CuScW2O8 (P2) by PBE+U => unit cell volume (12 atoms) 142.5 Å³, volume per atom 11.87 Å³